Simulation summary

Task: estimate the G0W0@r2SCAN result for Na<sub>2</sub>GaRhSe<sub>4</sub> (#10) (start: r²SCAN).
Answer: G0W0-corrected r2SCAN minimum direct band gap 1.84 eV and G₀W₀/r²SCAN gap difference E<sub>g</sub>(direct) − E<sub>g</sub>(fundamental) 0.19 eV

Task: estimate the G0W0@r2SCAN result for Ba4Nb2WO12 (R3m) (start: r²SCAN).
Answer: G0W0-corrected r2SCAN minimum direct band gap 4.55 eV and G₀W₀/r²SCAN gap difference E<sub>g</sub>(direct) − E<sub>g</sub>(fundamental) 0.00 eV